Simulation summary

When the (10-10) Al₃NiCa₃Si₂ surface (space group P-62m, No. 189) (11.8 Å thin film) is calculated with PBEsol+DMFT, the Sommerfeld coefficient γ is 12.627 mJ/(mol K²). When Heusler Co₂TiSi is calculated with PBEsol+DMFT, the Sommerfeld coefficient γ is 21.544 mJ/(mol K²). We ran PBEsol+DMFT on Mo₃Nb₂Ti (space group Cmmm, No. 65) (under biaxial strain of +1.5% in the (010) plane, other dimensions fixed) and found that its Sommerfeld coefficient γ is 18.600 mJ/(mol K²). We ran PBEsol+DMFT on Ta6FeP2 (space group P-62m) (+3.38% shear strain between [1-100] and [11-20]) and found that its Sommerfeld coefficient γ is 17.640 mJ/(mol K²).